Simulation summary

crystal & space group & system & theory & remark & result \\
\hline
HfNBr on BiOBr & - & - & r2SCAN+rVV10 with HSE06 band edges & - & conduction band offset E$_{c}$(HfNBr) − E$_{c}$(BiOBr) 0.832 eV \\
Cs$_{2}$EuO$_{12}$P$_{4}$ & I$\bar{4}$ & - & r2SCAN & - & cell volume per atom 16.9 A^3/atom \\
RbK2P & Fm-3m & - & LDA & - & lowest zone-centre optic mode frequency (negative when imaginary) 77.46 1/cm \\
Li4BaBi2 & R-3m & (10-10) surface, 7.0 Å film & r2SCAN+D3(BJ) & doubtful: the cells may differ in a second way, such as a distortion that only some of them made, so their differences needn't come from the stated change & E$_{vac}$ − E$_{CBM}$ 2.88 eV \\
Ag$_{5}$Ga & C2/m & - & r2SCAN & - & cell volume per atom 17.0 A^3/atom \\
AuGaZr$_{2}$ & Pmmm & - & AM05 & - & cell volume per atom 18.5 A^3/atom \\
P4/nmm ZrSiS (001) contact to P$\bar{4}$m2 InGaP$_{2}$ (001) [zincblende (100)] & - & - & r2SCAN+rVV10 with HSE06 band edges & this method failed a lab check: a barrier's change between two metals on one substrate & n-SBH 1.67 eV; p-SBH 0.11 eV \\
In$_{10}$S$_{14}$Sn & Pm & - & r2SCAN shifted to the HSE06 gap & - & refractive index n$_{b}$ at 589 nm 3.04; RI at 589 nm (vibration direction 47° from a) 3.13; refractive index n for 589 nm light polarised at 36° to the c axis 3.18 \\
alpha-FeP$_{4}$ & P2$_{1}$/c & P-site C (CP), lattice site 4e (0.49, 0.22, 0.97), growth environment where the defect forms most readily & r2SCAN with HSE06 band edges & - & charge-state 0 formation energy (E$_{F}$ at the VB maximum) 2.29 eV; charge-state -1 formation energy (E$_{F}$ at the VB maximum) 3.07 eV \\
LiAlSi & F-43m & - & r2SCAN & - & calculated density 1.99 g/cc; decomposition energy ΔE$_{d}$ (compound minus competing phases) -102 meV atom⁻¹; cohesion energy 3.53 eV/atom \\
SrSnN2 & I-42d & - & r2SCAN shifted to the HSE06 gap & - & computed energy difference ΔE (absorption onset minus band gap) 0.05 eV; direct absorption edge (α = 10 μm⁻¹) 3.37 eV; α$_{dir}$(589 nm) 0.00 per μm; limiting efficiency of a 0.5-micrometre-thick solar cell based on the direct absorption spectrum 16.6 % \\
Hg2CdGeF6 & C2/m & - & r2SCAN+rVV10 & - & electron effective mass m$_{e}$* along the a direction 0.39 m₀; b-axis electron effective mass 0.61 m₀; electron effective mass perpendicular to the ab plane 1.0 m₀ \\
Ag$_{3}$Se$_{2}$TaTe$_{2}$ & Cmm2 & Te-site Br (BrTe), site fraction 1/8 & r2SCAN & - & a-axis lattice constant 8.773 Å; lattice parameter b 9.335 Å; c lattice constant 6.249 Å; ⟨d$_{NN}$⟩ (dopant site, 4-fold coordination) 2.893 Å; ΔV/V (per-atom volumes) 0.801 % \\
Ca$_{3}$Fe$_{2}$N$_{4}$ & Imm2 & - & r2SCAN & - & Fe 3d electron count per atom (filled states) 6.3; occupied Fe 3d band center relative to the valence band maximum -2.51 eV; N 2p electron count per atom (filled states) 4.4; occupied N 2p band center relative to the valence band maximum -2.87 eV \\
HfTaRe & P4/nmm & - & r2SCAN & - & bulk elastic modulus 195 GPa \\
Ni$_{14}$RhZn & Amm2 & - & r2SCAN & - & nickel 3d density of states at the Fermi energy per eV per nickel atom 1.13; rhodium 4d density of states at the Fermi energy per eV per rhodium atom 0.81; zinc 3d density of states at the Fermi energy per eV per zinc atom 0.019 \\
Co$_{3}$O$_{5}$Te & P$\bar{1}$ & - & r2SCAN+U+rVV10 & - & computed bandgap energy 1.65 eV \\
Ba$_{7}$Bi$_{4}$O & C2/m & - & r2SCAN+rVV10 & - & electron density-of-states effective mass 2.2 m₀; effective density of states for electrons at room temperature 8e+19 cm^-3; splitting between the lowest and second-lowest conduction bands 0.20 eV; hole effective mass 2.0 m₀; m*$_{DOS}$,h 3.6 m₀; effective DOS N$_{v}$ (T = 300 K) 1.7e+20 cm^-3 \\
LiO$_{12}$P$_{4}$Yb & C2/c & evaluated at temperature T = 300 K & r2SCAN & - & cubic-to-harmonic force ratio in percent at classical thermal displacements 13; percentage share of four-phonon interactions in the scattering of heat-conducting phonons 12; wave-like tunneling share of κ$_{L}$ in percent 17 \\
ordered CuGa$_{0.5}$Al$_{0.5}$Se$_{2}$ & I$\bar{4}$ & - & r2SCAN & - & Fröhlich coupling constant α for electrons 0.183; stabilisation energy of the electron polaron 6.3 meV; e⁻ polaron eff. mass 0.13 m₀; hole–LO-phonon Fröhlich coupling α$_{h}$ 0.387; polaron binding energy for holes 13 meV; average energy of the polar longitudinal-optic modes 34 meV \\
V5Mo4Ni & P4/mmm & - & r2SCAN & - & free-carrier plasma energy without interband screening 5.02 eV; lowest bare plasma energy over all polarisations 4.08 eV; energy of the lowest plasmon mode 11.55 eV; negative of the ratio of the real to the imaginary part of the permittivity at 633 nm 0.15; solar energy absorption of an opaque layer 33 %; T$_{lum}$ (film thickness 10 nm) 16 % \\
O$_{12}$Pa$_{3}$Sr$_{5}$ & P$\bar{6}$2m & - & r2SCAN & - & strontium 4d density of states at the Fermi energy per eV per strontium atom 0.033; protactinium 6d density of states at the Fermi energy per eV per protactinium atom 0.005; protactinium 5f density of states at the Fermi energy per eV per protactinium atom 2.10; oxygen 2p density of states at the Fermi energy per eV per oxygen atom 0.011 \\
C$_{16}$H$_{12}$K$_{2}$O$_{6}$ & P2$_{1}$/c & - & HSE06 & - & computed bandgap energy 4.70 eV \\
Fe4Ga & I4/m & - & r2SCAN & - & Bader partial charge averaged over Fe sites 0.02 e; Bader partial charge averaged over Ga sites -0.08 e \\
La4IrSn2 & C2/m & 119Sn Mössbauer spectrum & r2SCAN & - & δ(Sn) relative to CaSnO$_{3}$ or SnO$_{2}$ 1.94 mm/s; Sn quadrupole splitting -1.57 mm/s; zz component of the Sn electric-field-gradient tensor in its principal axis system 18.9 ×10²¹ V/m²; η$_{Q}$(Sn) 0.13 \\
O$_{6}$P$_{2}$Sn & Pbca & - & r2SCAN+rVV10 & - & CBM effective mass 0.86 m₀ \\
Rh$_{2}$RuTa & P4/mmm & - & r2SCAN & - & formation energy -0.50 eV/atom \\
AgCaSrTe$_{3}$ & Cmcm & - & r2SCAN+rVV10 & - & density of states at the Fermi level with spin-orbit coupling 0.53 per eV per atom \\
(Al$_{2}$O$_{3}$)$_{0.626}$(TiO$_{2}$)$_{0.374}$ glass & - & - & r2SCAN+rVV10 & a learned potential made the glass; this method failed its lab check; its conductivities tend to be low & vibrational thermal conductivity at 100 K in the Allen–Feldman model 0.553 W m-1 K-1; vibrational thermal conductivity at 150 K in the Allen–Feldman model 0.873 W m-1 K-1; vibrational thermal conductivity at 200 K in the Allen–Feldman model 1.12 W m-1 K-1; vibrational thermal conductivity at 250 K in the Allen–Feldman model 1.30 W m-1 K-1; vibrational thermal conductivity at 400 K in the Allen–Feldman model 1.60 W m-1 K-1; vibrational thermal conductivity at 500 K in the Allen–Feldman model 1.70 W m-1 K-1 \\
In2TeS4 & I4/m & - & HSE06 & - & a-axis lattice constant 7.504 Å; c lattice constant 6.802 Å; calculated density 4.209 g/cc; nearest-neighbor distance averaged over all atoms 2.517 Å; average nearest-neighbor distance around Te (CN = 4) 2.684 Å \\
Rb2NaSnOF5 & I4mm & - & r2SCAN & - & hull distance 53 meV atom⁻¹; cohesion energy 4.06 eV/atom; calculated density 4.31 g/cc; formation enthalpy with spin-orbit coupling -2.753 eV/atom \\
AgAuBr$_{2}$Cl$_{2}$ & P$\bar{1}$ & under biaxial strain of -4.5% in the (001) plane, other dimensions fixed & r2SCAN+D3(BJ) & without LO-TO splitting & ω$_{max}$(Γ) 349 1/cm \\